Crystal & Symmetry & Theory & Result \\
\hline
Cu2ZrTe2Se & No. 12 & r²SCAN & volume of the conventional unit cell 589.9 Å³; number of formula units Z 4 \\
K3HF2 & No. 164 & rev-vdW-DF2 & volume of the conventional unit cell 120.5 Å³; number of atoms in the cell 6 \\
K2CaCdP2 & No. 115 & LDA & volume of the conventional unit cell (Z = 1) 154.5 Å³ \\
WVN2 & P-6 & vdW-DF2 & volume of the conventional unit cell 121.7 Å³; number of formula units Z 3 \\
rutile niobium dioxide & - & GGA-PBEsol & volume of the conventional unit cell (Z = 2) 69.82 Å³; volume per atom 11.64 Å³ \\
Cs2SrCaCl6 & No. 225 & HSE & volume of the conventional unit cell 1380 Å³; number of formula units Z 4 \\
Pb2SiGe2 & No. 8 & GGA-PBEsol & volume of the conventional unit cell 568.2 Å³; number of atoms in the cell 20 \\
Li6CdCl8 & No. 225 & GGA-PBEsol & volume of the conventional unit cell (60 atoms) 1090 Å³; volume per atom 18.16 Å³ \\
Au3Sc3S3Te2Se & No. 8 & PET-OMAD-S (machine-learned potential) & volume of the conventional unit cell (24 atoms) 545.3 Å³ \\
LuNbSe4 & C2/c & PET-OMat-S (machine-learned potential) & volume of the conventional unit cell (Z = 4) 585.6 Å³ \\
Ni2FeF7 & No. 20 & r2SCAN+U & volume of the conventional unit cell 452.4 Å³; number of atoms in the cell 40 \\
TiTaGaN & No. 187 & r²SCAN & volume of the conventional unit cell 106.4 Å³; number of formula units Z 2 \\
TaIrCu4 & No. 216 & LDA & volume of the conventional unit cell 289.6 Å³; number of formula units Z 4; volume per atom 12.07 Å³ \\
NiPO4 & C2 & r2SCAN+U & volume of the conventional unit cell 148.7 Å³; number of atoms in the cell 12 \\
Sr2LaAg2 & P4/mbm & r²SCAN & volume of the conventional unit cell (10 atoms) 330.7 Å³; volume per atom 33.07 Å³ \\
hexagonal tungsten disilicide & - & r²SCAN & volume of the conventional unit cell 120.1 Å³; number of atoms in the cell 9; volume per atom 13.34 Å³ \\
Ga2InB2As5 & No. 44 & GGA-PBEsol & volume of the conventional unit cell (20 atoms) 389.0 Å³; volume per atom 19.45 Å³ \\
NbGeAs & P4/nmm & MACE-MPA-0 (machine-learned potential) & volume of the conventional unit cell (6 atoms) 103.8 Å³ \\
IrSiP3H4 & No. 8 & r²SCAN & volume of the conventional unit cell 217.1 Å³; number of formula units Z 2; volume per atom 12.06 Å³ \\
CuSiAsTe & R3m & PET-OMAD-S (machine-learned potential) & volume of the conventional unit cell (hexagonal axes, Z = 3) 278.6 Å³ \\
BaRh2P2 & No. 139 & GGA-PBEsol & volume of the conventional unit cell (10 atoms) 191.6 Å³; volume per atom 19.16 Å³ \\
Sc3MgCu2 & No. 123 & r²SCAN & volume of the conventional unit cell 115.0 Å³; number of atoms in the cell 6 \\
Pd9CdIn2 & No. 164 & HSE & volume of the conventional unit cell (Z = 1) 192.4 Å³ \\
Nb4In3 & No. 139 & PET-OMat-S (machine-learned potential) & volume of the conventional unit cell (14 atoms) 282.9 Å³ \\
CoRh4Al5 & No. 83 & r²SCAN & volume of the conventional unit cell (Z = 1) 129.8 Å³ \\
TiVF6 & Fm-3m & r2SCANh & volume of the conventional unit cell (Z = 4) 474.6 Å³ \\
Sr5Pd2Pb & No. 140 & r²SCAN & volume of the conventional unit cell (32 atoms) 1082 Å³ \\
ordered K0.5Li0.5C & No. 59 & r²SCAN & volume of the conventional unit cell 133.1 Å³; number of atoms in the cell 8 \\
Hf2MoFe & No. 225 & r2SCAN-L & volume of the conventional unit cell 268.8 Å³; number of formula units Z 4; volume per atom 16.80 Å³ \\
CaIrCoSi2 & No. 119 & LAK & volume of the conventional unit cell 160.1 Å³; number of atoms in the cell 10 \\
AgNiAl & No. 160 & GGA-PBE & volume of the conventional unit cell (hexagonal axes) 131.5 Å³; number of formula units Z 3 \\
K2AgIn3Se6 & No. 15 & r2SCANh & volume of the conventional unit cell 2938 Å³; number of formula units Z 8 \\